First-principles data

Be4AlSi2C4N [P3m1], interstitial H; the study of a defect (r²SCAN, against HSE06's band edges); defect formation energy at mid-gap under the most favorable growth conditions 2.18 eV
Cu2Al2TeS3 [C2, no. 5], H_i center; the study of a defect (r²SCAN, against HSE06's band edges); defect formation energy at mid-gap under the most favorable growth conditions 1.74 eV
copper indium gallium selenide Cu3In2GaSe6 [C2, no. 5], Mo_Cu center; the study of a defect (r²SCAN, against HSE06's band edges); defect formation energy at mid-gap under the most favorable growth conditions 2.85 eV
MgBeAl2Si2N6 [P1, no. 1], Na_i center; the study of a defect (r²SCAN, against HSE06's band edges); defect formation energy at mid-gap under the most favorable growth conditions 4.47 eV; Na_i formation energy (E_F at midgap, elemental Na reference) 4.47 eV
ordered Cd0.75Zn0.25Te [I-42m, no. 121], Ag_Zn center; the study of a defect (r²SCAN+rVV10, against HSE06's band edges); defect formation energy at mid-gap under the most favorable growth conditions 0.26 eV; formation energy of the defect on its preferred site (Fermi level at midgap, most favourable chemical potentials) 0.26 eV